First-principles data

Q: What does r²SCAN+U give for FePtSbO6 (P-31c)?
A: The bulk modulus is 192 GPa.